First-principles data

compound  symmetry  theory  result
HgZn$_{2}$SeTe$_{2}$  No. 44  PBEsol  volume of the unit cell (Z = 2) 336.9 Å³
Zr$_{3}$BiN  No. 63  PBE  unit cell volume 383.7 Å³; number of formula units Z 4
LiSmO$_{2}$  No. 62  r²SCAN  cell volume V 190.1 Å³; number of atoms in the cell 16
beryllium diiodide  No. 142  MACE-MPA-0 (a learned potential that was trained on PBE), at its own relaxed structure and not DFT's  unit cell volume 3863 Å³; number of formula units Z 32
gadolinium orthosilicate  No. 14  r²SCAN  cell volume V (32 atoms) 414.4 Å³; volume per atom 12.95 Å³
Fe$_{2}$SnPb  No. 44  SevenNet-l3i5 (machine-learned potential)  cell volume V (Z = 6) 465.4 Å³; volume per atom 19.39 Å³
AgCuGa$_{2}$O$_{4}$  No. 187  r2SCAN+D3(BJ)  volume of the conventional unit cell (Z = 1) 91.70 Å³; volume per atom 11.46 Å³
A15 Ta3Ge  Pm-3n  PBE  unit-cell volume (8 atoms) 138.3 Å³
CsClBr$_{6}$  No. 166  PBEsol  cell volume (hexagonal axes) 867.5 Å³; number of atoms in the cell 24
NbIr  No. 51  PBEsol  unit cell volume 62.55 Å³; number of atoms in the cell 4
NiCo$_{3}$  No. 221  PET-OMat-S (machine-learned potential)  conventional cell volume (4 atoms) 43.30 Å³; volume per atom 10.82 Å³
SrAg$_{2}$CuCl$_{6}$  No. 1  r2SCAN+rVV10  unit-cell volume 241.1 Å³; number of atoms in the cell 10; volume per atom 24.11 Å³
Mg$_{2}$NiPdGa$_{4}$  No. 38  r²SCAN  unit cell volume (Z = 2) 257.6 Å³; volume per atom 16.10 Å³
TiNbAu$_{8}$Ag$_{2}$  No. 123  PBEsol  conventional cell volume (12 atoms) 201.5 Å³; volume per atom 16.79 Å³
ZrCo2NiGe4  Pm  r²SCAN  unit cell volume (8 atoms) 118.7 Å³
VWO$_{5}$  No. 15  SevenNet-0 (machine-learned potential)  unit cell volume (28 atoms) 433.4 Å³
Mg4As2BrCl  P2/m  SevenNet-0 (machine-learned potential)  cell volume (8 atoms) 183.9 Å³
double perovskite La$_{2}$MgSnO$_{6}$  -  r2SCAN+rVV10  volume of the unit cell (Z = 2) 256.8 Å³; volume per atom 12.84 Å³
Ti2NbMoCu2  P4mm  r²SCAN  cell volume 89.76 Å³; number of formula units Z 1; volume per atom 14.96 Å³
V$_{4}$FeMo$_{3}$  No. 69  r²SCAN  volume of the unit cell (Z = 4) 438.0 Å³
SrCaCd$_{2}$Pb$_{2}$  No. 156  r²SCAN  cell volume (6 atoms) 175.0 Å³
HgZn4Se3Te2  R3m  r²SCAN  volume of the unit cell (hexagonal axes, 30 atoms) 786.2 Å³
LaCeO$_{2}$  No. 12  r²SCAN  volume of the conventional unit cell 315.4 Å³; number of formula units Z 4; volume per atom 19.71 Å³
ordered Ge$_{0.25}$Si$_{0.75}$  No. 148  r²SCAN  conventional cell volume (hexagonal axes, 24 atoms) 450.6 Å³